When calcium ferrite-type CaAl2O4 [Pnma] is calculated with r2SCAN, the rms displacement at 298 K (Ca, a) is 0.060 Å, the rms displacement at 298 K (Ca, b) is 0.057 Å, the rms displacement at 298 K (Ca, c) is 0.065 Å, the rms displacement at 298 K (Al, a) is 0.058 Å, the rms displacement at 298 K (Al, b) is 0.054 Å and the rms displacement at 298 K (Al, c) is 0.055 Å. We ran r2SCAN on AgCrHfS4 [Cm] and found that its vibrational free energy (50 K) is 36 meV/atom, its vibrational free energy (100 K) is 32 meV/atom, its vibrational free energy (200 K) is 14 meV/atom, its vibrational free energy (298 K) is -15 meV/atom, its vibrational free energy (600 K) is -144 meV/atom and its vibrational free energy (1000 K) is -374 meV/atom. When monoclinic SrTe2F10 [C2/c, No. 15] is calculated with r2SCAN and r2SCAN+rVV10, the static permittivity is 9.5. We ran HSE06 on Co3Pd5 [P4/mmm] (+3% biaxial strain in the (001) plane, other dimensions held) and found that its density of states within about 0.2 eV of the Fermi level is 0.322 states/eV per atom, its spin polarisation near the Fermi level is -38.19 % and its largest spin moment on one atom is 2.495 μB. We ran r2SCAN on Ta3MnB7 [Cmcm] and found that its field gradient Vzz (Mn) is 2.88 ×10²¹ V/m², its field gradient's asymmetry (Mn) is 0.12, its quadrupole coupling size (Mn) is 23.0 MHz and its highest NQR line (Mn) is 6.88 MHz. We ran r2SCAN on tetragonal Y5Ni2Sb (yttrium nickel antimonide) [I4/mcm, No. 140] and found that its permittivity at 633 nm (ε1) is -2.2 and its permittivity at 633 nm (ε2) is 16. When quadruple perovskite Fe4Cu3PrO12 is calculated with r2SCAN+U and HSE06, the electronic permittivity is 7.60, the ionic permittivity is 13.1, the refractive index is 2.76, the birefringence is 0.000, the reflectance below the gap is 0.219 and the electronic polarisability is 33.4 Å³ per formula unit. When rhombohedral FeVF6 (iron vanadium fluoride) [R-3, No. 148] is calculated with r2SCAN+U, the bulk modulus is 30 GPa. We ran r2SCAN+rVV10 on Mg2Al2Se5 [P-3m1] and found that its shear modulus is 22 GPa and its Young's modulus is 57 GPa. We ran PBEsol on a (10-10) slab of rhombohedral BaPd2Au intermetallic [R-3m, No. 166] (5.3 Å slab) and found that its density of states within about 0.2 eV of the Fermi level is 0.419 states/eV per atom. When monoclinic BaCo2(PO4)2·H2O [C2, No. 5] is calculated with r2SCAN+U, the hole mass (along b) is 16 m_e and the hole mass (at 3° from the normal to the bc plane) is 26 m_e. We ran r2SCAN on tetragonal AcSrON [P4/mmm, No. 123] and found that its energy above hull is 32 meV/atom, its cohesive energy is 5.34 eV/atom, its density is 7.38 g/cm³ and its formation energy with spin-orbit coupling is -2.101 eV/atom.